Task: estimate the r²SCAN result for Fe11Ru5 (space group P4/mmm).
Answer: energy of the cheapest swap of two unlike atoms -0.03 eV